DFT results

CrLa2NpS6 (P2_1/c, no. 14) | r2SCAN | net moment 7.0 μB/formula unit
CoSiY (P4/nmm, no. 129) | PBEsol | net moment 0.11 μB/formula unit
CaNdAlO4 (Pnma) | HSE06 (remark: 4f moments left out) | net moment 0.00 μB/formula unit
PbScTi2 (Cmcm, no. 63) | r2SCAN | net moment 0.00 μB/formula unit
Co2GaLiSe4 (I-42m, no. 121) | WC | net moment 0.00 μB/formula unit
MnO5V2 (Cmcm, no. 63) | HSE06 | net moment 0.00 μB/formula unit
Cd2ZnTe2Se (Cmc21) | r2SCAN+rVV10 | net moment 0.00 μB/formula unit
AlF5Sn (P4, no. 75) | r2SCAN | net moment 0.00 μB/formula unit
Al35N36V (P3m1, no. 156) | r2SCAN (remark: the magnetic order is undecided) | net moment 2.00 μB/formula unit
BaNi2Ti2O7 (I4/mmm) | r2SCAN (remark: not the ground state) | net moment 4.00 μB/formula unit
Al2CoCu2 (R3m, no. 160) | LAK (remark: another spin order may be lower) | net moment 1.63 μB/formula unit
cubic perovskite potassium cobalt trifluoride | r2SCAN | net moment 0.00 μB/formula unit
B6Fe5 (Cmmm, no. 65) | r2SCAN | net moment 9.09 μB/formula unit
HoLiSe2 (R-3m, no. 166) | HSE06 (remark: other calculations of this phase find no net moment) | net moment 4.0 μB/formula unit
AlAs2BrRb2Zn (P3m1, no. 156) | r2SCAN | net moment 0.00 μB/formula unit
Y6IrSe5 (C2/m) | r2SCAN | net moment 0.00 μB/formula unit